Computed values

We ran DFT (r2SCAN) on Hf$_{2}$Pd (I4/mmm) and found that its Hf 5d partial density of states at the Fermi level per eV per Hf atom is 0.60 and its Pd 4d partial density of states at the Fermi level per eV per Pd atom is 0.21. When Mg2BN2Cl (Pbca) is calculated with DFT (r2SCAN), the Mg-projected ⟨ω$_{ph}$⟩ is 274 1/cm, the B-projected ⟨ω$_{ph}$⟩ is 791 1/cm, the N-projected ⟨ω$_{ph}$⟩ is 595 1/cm and the Cl-projected ⟨ω$_{ph}$⟩ is 155 1/cm. When Y$_{2}$Rh$_{3}$Zn (R-3m) is calculated with DFT (r2SCAN), the unscreened plasma energy of the conduction electrons is 4.12 eV, the unscreened plasma energy (minimum over polarisation directions) is 3.86 eV, the lowest plasmon energy is 10.70 eV, the α$_{s}$ (opaque sample) is 39 %, the T$_{lum}$ (film thickness 10 nm) is 18 % and the hyperbolic bandwidth is 0.00 eV. When Ni$_{2}$FeGeO$_{6}$ (P1) is calculated with r2SCAN+U, the V$_{zz}$ at the Fe nucleus is 2.13 ×10²¹ V/m², the asymmetry parameter of the electric field gradient at Fe is 0.37, the V$_{zz}$ at the Ge nucleus is 4.36 ×10²¹ V/m², the asymmetry parameter of the electric field gradient at Ge is 0.30, the Ge NQCC (absolute value) is 20.7 MHz and the highest pure quadrupole resonance frequency of germanium is 3.42 MHz. We ran DFT (r2SCAN) on BaSrAg$_{2}$Te$_{2}$F$_{2}$ (P4mm) and found that its ΔE$_{hull}$ is 7 meV per atom, its cohesive energy is 4.15 eV/atom, its density is 6.37 g/cm^3 and its spin-orbit-corrected formation energy per atom is -2.164 eV/atom. We ran DFT (PBEsol) on A15 Nb3Sn (Pm-3n) (+0.8% uniaxial strain along [001]) and found that its density of states N(E) averaged over approximately E$_{F}$ ± 0.2 eV is 1.372 states/eV per atom, its energy difference ΔE with respect to the unstrained lattice is -0.955 meV per atom and its stress along the uniaxial loading direction (positive for tension) is 0.220 GPa. When CsMgVBr$_{6}$ (C2) is calculated with r2SCAN+U+rVV10, the electron effective mass m* along a direction tilted 2° from the reciprocal axis a* is 4.0 m0 and the electron m* (∥ b) is 6.5 m0. We ran PET-MAD-S 1.6 (machine-learned potential) on Ca$_{2}$Cu$_{2}$PAs (P-6m2) and found that its elastic constant C$_{44}$ is 42.05 GPa, its isotropic Poisson ratio (VRH) is 0.212, its aggregate compressional wave velocity V$_{P}$ is 5.447 km s⁻¹, its transverse acoustic velocity v$_{T}$ in polycrystalline form is 3.292 km s⁻¹ and its elastic Debye temperature θ$_{D}$ is 405.5 K. When a nanosheet of Bi$_{3}$Sb$_{3}$S$_{4}$Te$_{5}$ (P1) (number of layers: 2) is calculated with r2SCAN+D3(BJ), the cleavage energy E$_{cl}$ is 0.34 J/m^2. When SbI$_{3}$Br$_{2}$Cl$_{6}$ (P-1) is calculated with r2SCAN+D3(BJ), the distance from Br to its farthest first-shell neighbor is 2.507 angstrom. When Na$_{2}$CuZnF$_{6}$ (P2$_{1}$/c) is calculated with r2SCAN+U, the electron occupation of the 3d subshell per copper atom is 9.1, the occupied Cu 3d band centre relative to the VBM is -3.41 eV, the electron occupation of the 3d subshell per zinc atom is 10, the occupied Zn 3d band centre relative to the VBM is -3.80 eV, the electron occupation of the 2p subshell per fluorine atom is 5.8 and the occupied F 2p band centre relative to the VBM is -3.38 eV. We ran hybrid DFT (HSE06) on In$_{3}$VO$_{6}$ (R-3) and found that its calculated lowest direct bandgap is 1.88 eV. When YScGe2O7 (C2) is calculated with DFT (r2SCAN), the enthalpy of formation is -2.81 eV/atom. When Ge$_{8}$S$_{3}$Se$_{4}$Te (P4/mmm) is calculated with DFT (r2SCAN), the unit-cell parameter a is 3.961 angstrom, the c lattice constant is 22.31 angstrom, the density is 5.315 g/cm^3 and the mean nearest-neighbour distance is 2.709 angstrom. We ran hybrid DFT (HSE06) on Be on Si's site next to interstitial F in 4H-SiC (P63mc) (remark: the host may rearrange around Be_Si–F_i(+1); Be_Si–F_i can rearrange into a lower defect) and found that its defect magnetic moment μ in the q = +1 state is 0 μ_B. We ran hybrid DFT (HSE06) on Pt3Cu4 (R3m) (+2% biaxial strain in the (0001) plane, other dimensions held) and found that its density of states N(E) averaged over approximately E$_{F}$ ± 0.2 eV is 0.343 states/eV per atom.